BaTiIr (space group P4/nmm) | r2SCAN meta-GGA | nearest neighbours (Ti–Ir): 2.52 Å | nearest neighbours (Ba–Ir): 3.46 Å
AlZn₂Sr₂ (space group Immm) | r2SCAN meta-GGA | permittivity at 633 nm (ε1): -9.4 | permittivity at 633 nm (ε2): 16
Ba3Ga3NbSi2O14 (space group P321), holes | r2SCAN + spin-orbit coupling (remark: The holes are so heavy that they may hop rather than move in bands, which the calculation assumes) | highest power factor over relaxation time (300 K): 7.0 ×10¹⁰ W/(m K² s) | highest power factor over relaxation time (600 K): 7.3 ×10¹⁰ W/(m K² s) | highest power factor over relaxation time (900 K): 7.2 ×10¹⁰ W/(m K² s)
C₂H₆ClCuN₇ (space group P2₁/c) | r2SCAN+rVV10 shifted to the HSE06 gap | calculated onset above band gap: 0.06 eV | onset of direct absorption at 10 per μm: 3.37 eV | direct absorption at 589 nm: 0.00 per μm | efficiency of an ideal solar cell 0.5 μm thick by direct absorption: 4.7 %
SnCuAg (110) (space group F4̄3m), 6.4 Å film | r2SCAN meta-GGA | work function: 4.41 eV
TiCu2Zn (space group P4/mmm) | r2SCAN meta-GGA | site moments (Ti): 0.68 μB | site moments (Cu): 0.03 μB
SrMoO3 (space group P21/m) | r2SCAN+U | mean phonon frequency (Sr): 125 cm-1 | mean phonon frequency (Mo): 253 cm-1 | mean phonon frequency (O): 397 cm-1
CaCN₂(011̄2) [R3̄m] covered by GaN(112̄0) [P6₃mc] | r2SCAN+rVV10 | work of separation: 0.80 J/m² | shortest distance across: 2.07 Å | interface dipole: 1.05 eV
BeHfSi (space group P6₃/mmc) | r2SCAN meta-GGA | phonon-limited resistivity at 300 K along the best direction in r2SCAN: 12.56 μΩ cm | ratio of the highest to the lowest resistivity by direction in r2SCAN: 1.04 | phonon-limited resistivity at 77 K by Ziman's formula in r2SCAN: 1.45 μΩ cm | rise of the phonon-limited resistivity with temperature at 300 K in r2SCAN: 0.426 % per K | Drude lifetime of the electrons at 300 K in r2SCAN: 48.2 fs | plasma energy in r2SCAN: 2.81 eV
Al₃GaO₆ (space group P1̄), point defect Ga_Al, site 2i at 0.2 0.7 0.18, in the growth that favours it most | r2SCAN with HSE06 band edges | formation energy with Fermi level in mid gap: 0.05 eV
AlTa₃C₂ MAX phase | r2SCAN meta-GGA (remark: may be too low, without LO-TO splitting) | highest phonon frequency: 703 cm-1
In₂Rh₄MgY (space group P4/mmm) | r2SCAN meta-GGA | colour CIELAB (L*): 76 | colour CIELAB (a*): 4 | colour CIELAB (b*): -1 | colour CIELAB (C*): 4
ScLaAl2O6 (space group P-3m1) | SevenNet-l3i5+D3(BJ) (machine-learned potential) | volume: 11.8 Å³ per atom
SnHf₃O₈ (space group P2) | r2SCAN meta-GGA | electronic permittivity: 4.32 | lowest optical vibration at Γ: 109 cm⁻¹ | highest vibration at Γ, with the longitudinal shift: 775 cm⁻¹
CuTiHf (space group P4/nmm), +1.5% biaxial strain in the (110) plane, other dimensions held | r2SCAN meta-GGA | calculated band gap: 0.00 eV
C₂₂H₁₃F (space group P2₁) | r2SCAN+rVV10 | energy above hull: 170 meV/atom | cohesive energy: 5.61 eV/atom | density: 1.48 g/cm³